Compound & Symmetry & Functional & Remark & Result \\
\hline
Al$_{2}$AsGa$_{4}$Sb$_{5}$ & C222 & HISS & - & cell volume V 534.0 Å³; number of atoms in the cell 24 \\
CaGaO & P4/nmm & BLYP & doubtful: it relaxed to a cell whose proportions differ from the given one's by over 8% & cell volume V (Z = 2) 112.1 Å³ \\
ε-Hf$_{3}$N$_{2}$ & - & DFT-LDA & - & cell volume V (hexagonal axes) 199.2 Å³; number of formula units Z 3; volume per atom 13.28 Å³ \\
TiMoN$_{2}$ (titanium molybdenum nitride) & P4/mmm & MACE-MPA-0 (machine-learned potential) & - & cell volume V (Z = 1) 39.16 Å³ \\
Al$_{2}$AsGaN$_{2}$ & P2$_{1}$ & PET-OMat-S (machine-learned potential) & - & cell volume V (12 atoms) 170.2 Å³; volume per atom 14.18 Å³ \\
L12 AuPd$_{3}$ & Pm-3m & r2SCAN meta-GGA & - & cell volume V 62.28 Å³; number of atoms in the cell 4 \\
Ga2SeS & R3m & PET-MAD-S 1.6+D3(BJ) (machine-learned potential) & - & cell volume V (hexagonal axes) 273.9 Å³; number of formula units Z 3 \\
CNa$_{4}$S$_{6}$Si & C2 & DFT (PBEsol) & - & cell volume V 515.9 Å³; number of formula units Z 2 \\
Ba$_{9}$SrTi$_{10}$O$_{30}$ (barium strontium titanium oxide) & P4 & r²SCANh & - & cell volume V (50 atoms) 638.5 Å³ \\
CdSbTeTl & R3m & PET-OMat-S (machine-learned potential) & - & cell volume V (hexagonal axes) 456.7 Å³; number of atoms in the cell 12; volume per atom 38.06 Å³ \\
chalcopyrite cadmium germanium arsenide & - & HSE06+D3 & - & cell volume V (Z = 4) 387.7 Å³ \\
InGa2AlO6 & Cm & SevenNet-l3i5 (machine-learned potential) & - & cell volume V 232.0 Å³; number of formula units Z 2 \\
Ir$_{2}$WO$_{7}$ (iridium tungsten oxide) & P-1 & r²SCAN+rVV10 & - & cell volume V 217.6 Å³; number of formula units Z 2 \\
Ge$_{2}$NbSi$_{2}$Ti & C2 & PET-OMat-S (machine-learned potential) & - & cell volume V 184.9 Å³; number of atoms in the cell 12; volume per atom 15.41 Å³ \\
Al$_{4}$As$_{4}$GaP & Imm2 & PET-MAD-S 1.6 (machine-learned potential) & - & cell volume V (20 atoms) 447.7 Å³; volume per atom 22.39 Å³ \\
As$_{2}$Se$_{2}$Te & C2/m & r²SCAN+rVV10 & - & cell volume V 521.4 Å³; number of atoms in the cell 20 \\
K3AgO2 & Ibam & r2SCAN meta-GGA & - & cell volume V (24 atoms) 488.3 Å³ \\
4H-ZnS & P63mc & rSCAN & - & cell volume V 156.0 Å³; number of formula units Z 4 \\
Na$_{2}$PtI$_{6}$ (sodium platinum iodide) & Fm-3m & DFT (PBEsol) & - & cell volume V 1303 Å³; number of atoms in the cell 36 \\
Th4Ni2C5 & P2/m & r2SCAN meta-GGA & - & cell volume V (11 atoms) 175.0 Å³ \\
Nb3Sb & Pm-3n & DFT (PBEsol) & - & cell volume V 143.4 Å³; number of atoms in the cell 8 \\
Bi$_{2}$Ca$_{5}$I$_{6}$Mg$_{2}$Te & P3m1 & HSE06 hybrid DFT & - & cell volume V 634.6 Å³; number of formula units Z 1 \\
TlCrAsO6 & C2 & r²SCAN+U & - & cell volume V 200.5 Å³; number of formula units Z 2; volume per atom 11.14 Å³ \\
CsCl-type CaPd & Pm-3m & DFT (PBE) & - & cell volume V 44.26 Å³; number of atoms in the cell 2; volume per atom 22.13 Å³ \\